Simulation summary

Calculations on C at the O position (C_O) in monoclinic O3RbTa [C2/m, monoclinic] (4i site at (0.12, 0, 0.45)) with r2SCAN with HSE06 band edges yield a number of unpaired spins in charge state +4 of 0.00, a number of unpaired spins in charge state +3 of 1, a number of unpaired spins in charge state +1 of 1, a number of unpaired spins in charge state 0 of 0.00 and a number of unpaired spins in charge state -2 of 0.00.

Calculations on a Pd vacancy defect (Vac_Pd) in Nb2Pd3Se8 (niobium palladium selenide) [Pbam, orthorhombic] (position 2a, x/a = 0, y/b = 0, z/c = 0) with r2SCAN with HSE06 band edges yield a number of unpaired spins in charge state +2 of 0.00, a number of unpaired spins in charge state -1 of 1 and a number of unpaired spins in charge state -2 of 0.00.